## Sc₁₂Fe₆Al (#204)
r²SCAN results
Sc magnetic moment: -0.18 μB
Fe magnetic moment: 2.10 μB

## KFeF₄ (#63)
HSE06 results
magnitude of the largest Fe magnetic moment within atomic spheres: 4.07 μB
magnitude of the largest F magnetic moment within atomic spheres: 0.11 μB